Computed values

Ba₃SbBO₃ in P6₃/mmc | HSEsol | volume of the conventional unit cell (Z = 2) 382.9 Å³
HfTaNb in I4mm | PBEsol | volume of the conventional unit cell 113.2 Å³ | number of formula units Z 2
PrAsO₃ in P2₁/c | r2SCAN+rVV10 | volume of the conventional unit cell (Z = 4) 282.4 Å³
LiCaBr₃Cl₂ in Ima2 | HSEsol | volume of the conventional unit cell 786.5 Å³ | number of atoms in the cell 28
NbMo in Pm-3m | PBE | volume of the conventional unit cell 33.54 Å³ | number of atoms in the cell 2
CuMoO₄ in P-1 | r2SCAN+U | volume of the conventional unit cell (24 atoms) 306.5 Å³
SnSi₂C₃ in P3m1 | SevenNet-l3i5 (machine-learned potential) | volume of the conventional unit cell 76.30 Å³ | number of atoms in the cell 6 | volume per atom 12.72 Å³
Y₄TeS₃ in Cmmm | BEEF-vdW | volume of the conventional unit cell (16 atoms) 375.1 Å³
NiCu₃ in I4/mmm | r2SCAN+rVV10 | volume of the conventional unit cell (8 atoms) 87.96 Å³ | volume per atom 10.99 Å³
AlInV₂O₈ in C2/m | r²SCAN | volume of the conventional unit cell 291.0 Å³ | number of formula units Z 2 | volume per atom 12.13 Å³
ZnGeS₃ in R-3 | rev-vdW-DF2 | volume of the conventional unit cell (hexagonal axes, Z = 6) 580.1 Å³ | volume per atom 19.34 Å³
Y₂ScIrIn₃Sn₂ in Amm2 | SevenNet-0 (machine-learned potential) (remark: doubtful: it relaxed to a cell whose proportions differ from the given one's by over 8%) | volume of the conventional unit cell (18 atoms) 440.2 Å³ | volume per atom 24.46 Å³